Compound & Symmetry & Theory & Remark & N type limit below conduction band [eV] \\
\hline
Rb$_{2}$K$_{2}$OI$_{2}$ & I4/mmm, No. 139 & r²SCAN+rVV10 with HSE06 band edges & only lower bounds & -0.45 \\
zircon-type LuVO4 & I41/amd & r²SCAN with HSE06 band edges & only lower bounds & -0.82 \\
Ga$_{3}$O$_{3}$(PO$_{4}$) & R3m, No. 160 & r²SCAN with HSE06 band edges & - & -0.17 \\